[DFT (r2SCAN)] cubic LaRhZn4 in F-43m, no. 216: average atomic basin volume of lanthanum from Bader analysis = 19.7 Å³, average atomic basin volume of rhodium from Bader analysis = 21.8 Å³, average atomic basin volume of zinc from Bader analysis = 14.8 Å³
[DFT (r2SCAN)] Na2Dy2B2TeO10 in P21/c, at 300 K: lattice thermal conductivity κL = 3.3 W/m-K, lattice thermal conductivity κl in the absence of isotopic disorder = 3.3 W/m-K, κph with boundary scattering for 100 nm grains = 2.3 W/m-K, phonon thermal diffusivity = 1.3 mm²/s, volumetric specific heat at constant volume = 2.42 MJ/(m³ K), specific-heat-weighted anharmonic phonon linewidth in percent of frequency = 2.5
[DFT (r2SCAN)] Sc2TiIr5B2 in P4/mbm: ħω_p (intraband, unscreened) = 3.46 eV, minimum unscreened ħω_p over polarizations = 0.86 eV, energy of the lowest-lying plasmon = 21.55 eV, αs (opaque sample) = 47 %, luminous transmittance of a 10 nm thick film = 19 %, spectral width of the indefinite-permittivity range = 0.56 eV
[r²SCAN+rVV10 shifted to the HSE06 gap] hexagonal Cs4RbNaSb2 in P-6m2, no. 187: calculated energy difference ΔE (absorption onset minus band gap) = 0.57 eV, direct-transition absorption onset at α = 10 × 10⁴ cm⁻¹ = 1.54 eV, direct optical absorption coefficient α at λ = 589 nm = 25 per μm, maximum theoretical PV efficiency for a 0.5-micrometer-thick absorber (direct absorption only) = 13.4 %
[DFT (r2SCAN)] MnCo2Ni in Fm-3m: site magnetic moment (max.) = 3.26 μB, magnetic polarization J = 1.94 T, magnitude of the spin polarization at the Fermi level = 70 %, energy of the lowest non-ferromagnetic order relative to the ferromagnetic state = 132 meV per magnetic atom
[r²SCAN+rVV10] amorphous La39Hf33Zr28 oxide (remark: a learned potential made the glass): amorphous limit of thermal conductivity (Cahill–Pohl) at 300 K = 0.86 W/m-K, Cahill-Pohl lower limit to the thermal conductivity at high T = 0.95 W/m-K, longitudinal speed of sound = 4.90 km s⁻¹, transverse sound velocity = 2.51 km s⁻¹
[r²SCANh] hexagonal HgP2 in P63/mmc, no. 194: calculated Eg = 0.7 eV
[r²SCAN+U] orthorhombic PtTiO4 in Cmmm, no. 65, temperature: 300: c-axis lattice thermal conductivity at 300 K from the Boltzmann transport equation with r2SCAN+U = 44.97 W/m-K
[r²SCAN+rVV10] tetragonal SrZrSb in P4/nmm, no. 129: average atomic basin volume of strontium from Bader analysis = 21.3 Å³, average atomic basin volume of zirconium from Bader analysis = 22.1 Å³, average atomic basin volume of antimony from Bader analysis = 43.9 Å³
[r²SCAN+rVV10] film of cubic CuI(110) on GeS(001): ideal work of separation (W_sep) = 0.241 J m⁻², minimum distance across the interface d_min = 2.34 Å, interface dipole (ID) = 0.0678 eV
[DFT (r2SCAN)] tetragonal Nb3MoC3H in P4/mmm, no. 123: volume = 11 Å³ per atom
[GFN1-xTB (tight binding)] trigonal ordered In0.5Ga0.5P in P3m1, no. 156, -0.75% biaxial strain parallel to (0001): E(ε) − E(0) = 1.224 meV atom⁻¹, average in-plane stress (σxx + σyy)/2 (tensile > 0) = -1.091 GPa